First-principles data

the Bethe-Salpeter equation (on r2SCAN's bands) run on NaPS3 (space group Pm) finished: energy offset ΔE of the lowest optically bright exciton from the lowest singlet state = 242 meV, offset above S1 of the lowest singlet exciton that is not optically dark = 0.000 meV
the Bethe-Salpeter equation (on r2SCAN's bands) run on Si2H(OH) (space group No. 8) finished: energy offset ΔE of the lowest optically bright exciton from the lowest singlet state = 0.000 meV